Computed values

compound; space group; functional; imaginary part of the interband dielectric function at 3 eV; imaginary part of the interband dielectric function at 5 eV
tetragonal Ti2Ru5AlB2; P4/mbm; r²SCAN; 25; 9.9